## CuZnS2 in R3m
r²SCAN results
remark: metallic, and in good metals electrons carry most of the heat
B/G ratio: 2.89
v_l: 5.28 km/s
transverse sound velocity: 2.57 km/s
average speed of sound: 2.89 km/s
θ_Debye: 326 K
κ_min: 0.83 W/mK

## infinite-layer FeO₂Sr
r2SCAN+U results
K_0: 116 GPa